Computed values

MoAl3 (space group P4/mmm)
functional: PBEsol+DMFT
electronic specific heat coefficient: 5.940 mJ/(mol K²)

Pd3O8 (space group R-3)
functional: PBEsol+DMFT
electronic specific heat coefficient: 19.25 mJ/(mol K²)

SrCu3O4 (space group Cmmm), [010] axis strained uniaxially by -0.5%
functional: PBEsol+DMFT
electronic specific heat coefficient: 25.232 mJ/(mol K²)

RhP (space group Cmcm)
functional: PBEsol+DMFT
electronic specific heat coefficient: 2.886 mJ/(mol K²)

ScRu2Ga (space group Fm-3m)
functional: PBEsol+DMFT
electronic specific heat coefficient: 13.688 mJ/(mol K²)

Hf2Ti2Al3 (space group P6/mmm)
functional: PBEsol+DMFT
electronic specific heat coefficient: 8.631 mJ/(mol K²)

RuAg2Cu3 (space group P3m1), biaxially strained by +1.2% in the (0001) plane
functional: PBEsol+DMFT
electronic specific heat coefficient: 14.310 mJ/(mol K²)

V3C4 (space group Immm), in the V3B4 lattice
functional: PBEsol+DMFT
electronic specific heat coefficient: 10.675 mJ/(mol K²)

V2WMo2(10-11) slab (space group R-3m), 3.6-Å-thick slab
functional: PBEsol+DMFT
electronic specific heat coefficient: 29.230 mJ/(mol K²)

SrRhNiBiSb (space group P4/nmm), +2.25% shear deformation between [100] and [001]
functional: PBEsol+DMFT
electronic specific heat coefficient: 8.835 mJ/(mol K²)

Mo3VS8 (space group P-6m2), ε_biax = +1.5% in the (0001) plane, all other strains zero
functional: PBEsol+DMFT
electronic specific heat coefficient: 13.10 mJ/(mol K²)

TiPtZn (space group P4mm)
functional: PBEsol+DMFT
electronic specific heat coefficient: 8.442 mJ/(mol K²)

NiVGe (space group I4/mmm)
functional: PBEsol+DMFT
electronic specific heat coefficient: 8.733 mJ/(mol K²)

RuVMo2N2 (space group Amm2)
functional: PBEsol+DMFT
electronic specific heat coefficient: 17.598 mJ/(mol K²)

tetragonal Mo2B
functional: PBEsol+DMFT
electronic specific heat coefficient: 6.246 mJ/(mol K²)
expt.: Sommerfeld coefficient 8.52 mJ/(mol K²)

NbW3S4Se4 (space group P-6m2), biaxially strained by -3% in the (0001) plane
functional: PBEsol+DMFT
electronic specific heat coefficient: 13.18 mJ/(mol K²)

RhCu3 (space group I4/mmm)
functional: PBEsol+DMFT
electronic specific heat coefficient: 6.060 mJ/(mol K²)

Rh8Co (space group I4/mmm)
functional: PBEsol+DMFT
electronic specific heat coefficient: 41.004 mJ/(mol K²)

NbSnO4 (space group Cmmm)
functional: PBEsol+DMFT
remark: doubtful: the result may have an error that comes from the set-up or the analysis
electronic specific heat coefficient: 7.932 mJ/(mol K²)

LaPd2SbAs (space group Cmcm), in the LaMn2SbAs lattice
functional: PBEsol+DMFT
electronic specific heat coefficient: 5.200 mJ/(mol K²)

ScMnGe(001) slab (space group I4/mmm), 6.7-Å-thick slab
functional: PBEsol+DMFT
electronic specific heat coefficient: 31.62 mJ/(mol K²)

Ti4CSb2(001) slab (space group I4/mmm), 7.0-Å-thick slab
functional: PBEsol+DMFT
electronic specific heat coefficient: 24.213 mJ/(mol K²)

Ti6NiAs2 (space group P-62m)
functional: PBEsol+DMFT
electronic specific heat coefficient: 22.500 mJ/(mol K²)

LaCoSb2(100) slab (space group P4/nmm), 8.7-Å-thick slab
functional: PBEsol+DMFT
electronic specific heat coefficient: 20.116 mJ/(mol K²)